{"formula": "La2Cu2Al", "sg": "Immm", "xc": "r2SCAN", "La 5d PDOS per atom integrated over occupied states": 2.3, "occupied La 5d band center relative to the Fermi level [eV]": -1.87, "La 4f PDOS per atom integrated over occupied states": 0.2, "occupied La 4f band center relative to the Fermi level [eV]": -1.44, "Cu 3d PDOS per atom integrated over occupied states": 9.7, "occupied Cu 3d band center relative to the Fermi level [eV]": -3.29}
{"formula": "Zr6Rh2N", "sg": "C2/m", "xc": "r2SCAN", "Zr 4d PDOS per atom integrated over occupied states": 2.9, "occupied Zr 4d band center relative to the Fermi level [eV]": -1.92, "Rh 4d PDOS per atom integrated over occupied states": 8.2, "occupied Rh 4d band center relative to the Fermi level [eV]": -3.16, "N 2p PDOS per atom integrated over occupied states": 4.1, "occupied N 2p band center relative to the Fermi level [eV]": -4.85}
{"formula": "LaYIn4", "sg": "F-43m", "xc": "r2SCAN", "La 5d PDOS per atom integrated over occupied states": 2.3, "occupied La 5d band center relative to the Fermi level [eV]": -1.75, "La 4f PDOS per atom integrated over occupied states": 0.1, "occupied La 4f band center relative to the Fermi level [eV]": -1.27, "Y 4d PDOS per atom integrated over occupied states": 2.0, "occupied Y 4d band center relative to the Fermi level [eV]": -1.48}
{"formula": "K2TlSnBr6", "sg": "P2_1/c", "xc": "r2SCAN+rVV10", "K 3p PDOS per atom integrated over occupied states": 6.0, "occupied K 3p band center relative to the Fermi level [eV]": -13.61, "Tl 6s PDOS per atom integrated over occupied states": 1.9, "occupied Tl 6s band center relative to the Fermi level [eV]": -4.53, "Tl 6p PDOS per atom integrated over occupied states": 0.9, "Sn 5s PDOS per atom integrated over occupied states": 1.6}